First-principles data

r2SCAN run on Al₃In₂Sc₂N₇ (Cm), uniaxially strained by -1.6% along [010] finished: longest Sc–X distance (X = first-shell neighbor) = 2.333 Å, average transverse strain = 0.530 %